First-principles data

## Rh in Cmcm
r2SCAN results
unit-cell volume: 278.6 Å³
number of atoms in the cell: 20

## trigonal Zn5MgTe6 in P3m1, #156
LDA results
volume of the unit cell (Z = 1): 332.6 Å³

## orthorhombic AuWTa2 in Cmmm, #65
r2SCAN results
conventional cell volume: 136.8 Å³
number of formula units Z: 2

## orthorhombic ZrCa5BaO8 in Immm, #71
r2SCAN results
volume of the unit cell (Z = 2): 470.4 Å³

## trigonal HgMg2As2 in P3m1, #156
r2SCAN results
unit cell volume: 108.6 Å³
number of atoms in the cell: 5

## cubic ZnMgTi4S8 in F-43m, #216
PBEsol results
unit cell volume: 1030 Å³
number of formula units Z: 4

## trigonal NiPt in P-3m1, #164
EAM (force field) results
cell volume: 51.52 Å³
number of formula units Z: 2
volume per atom: 12.88 Å³

## B2 MnNi
PET-OMat-S (machine-learned potential) results
unit cell volume: 24.70 Å³
number of atoms in the cell: 2

## fcc Mg
PBE results
unit cell volume: 91.94 Å³
number of atoms in the cell: 4
volume per atom: 22.98 Å³

## RbVI3 in P63cm
r2SCAN+U+rVV10 results
unit cell volume (Z = 6): 1126 Å³

## tetragonal Bi2S5 in I4, #79
r2SCAN+rVV10 results
cell volume V: 1614 Å³
number of formula units Z: 8
volume per atom: 28.82 Å³

## orthorhombic InNb8 in Fmmm, #69
r2SCAN+D3(BJ) results
cell volume (Z = 4): 650.6 Å³

## orthorhombic Y2Te in Pnma, #62
r2SCAN+rVV10 results
volume of the conventional unit cell (Z = 12): 1036 Å³

## monoclinic CuP2 in P2_1/c, #14
vdW-DF-cx results
cell volume V: 190.1 Å³
number of atoms in the cell: 12

## trigonal Cu5MgS3Se3 in P3m1, #156
r2SCAN results
unit cell volume: 234.5 Å³
number of atoms in the cell: 12

## MgSi in Pnma
r2SCAN results
unit cell volume: 150.9 Å³
number of formula units Z: 4
volume per atom: 18.86 Å³